{"formula": "tetragonal AlRu5Ta4", "sg": "P4/mmm, no. 123", "xc": "r2SCAN", "magnetization M [μB per atom]": 0.07}
{"formula": "tetragonal MnNiMg30O32", "sg": "P4/mmm, no. 123", "xc": "r2SCAN+U", "magnetization M [μB per atom]": 0.05}
{"formula": "tetragonal CuNi15Fe4", "sg": "P4/mmm, no. 123", "xc": "r2SCAN", "magnetization M [μB per atom]": 1.14}
{"formula": "V2Cr3Si", "sg": "Cmcm", "xc": "r2SCAN", "magnetization M [μB per atom]": 0.64}
{"formula": "rhombohedral Ni3TeO6", "sg": "R3, no. 146", "xc": "optB86b-vdW", "magnetization M [μB per atom]": 0.20}
{"formula": "tetragonal Co2NiTi", "sg": "P4/mmm, no. 123", "case": "at 2.5 GPa", "xc": "AM05", "magnetization M [μB per atom]": 0.40}
{"formula": "rhombohedral CrHgF6", "sg": "R-3, no. 148", "xc": "HSE06", "magnetization M [μB per atom]": 0.25}
{"formula": "Cs4CrTe4", "sg": "I-42m", "xc": "optB88-vdW", "magnetization M [μB per atom]": 0.22}
{"formula": "tetragonal InFeSc", "sg": "I4mm, no. 107", "xc": "PBEsol", "magnetization M [μB per atom]": 0.36}
{"formula": "ScHf2ZrC2N2", "sg": "R-3m", "xc": "r2SCAN", "magnetization M [μB per atom]": 0.00}
{"formula": "rhombohedral AuRuCa2O6", "sg": "R3, no. 146", "xc": "HSE06", "magnetization M [μB per atom]": 0.10}
{"formula": "triclinic C20H22N2NiO10S2", "sg": "P-1, no. 2", "xc": "r2SCAN+rVV10", "magnetization M [μB per atom]": 0.04}
{"formula": "trigonal Nb2LiKO4", "sg": "P-3m1, no. 164", "xc": "r2SCAN+rVV10", "magnetization M [μB per atom]": 0.00}
{"formula": "monoclinic Mn2KCl6", "sg": "C2/m, no. 12", "xc": "r2SCAN+U+rVV10", "magnetization M [μB per atom]": 1.00}
{"formula": "tetragonal CoK5O2Se", "sg": "P4/mmm, no. 123", "xc": "r2SCAN+rVV10", "magnetization M [μB per atom]": 0.00}
{"formula": "hexagonal NbN", "sg": "P-62m, no. 189", "xc": "PBEsol", "magnetization M [μB per atom]": 0.00}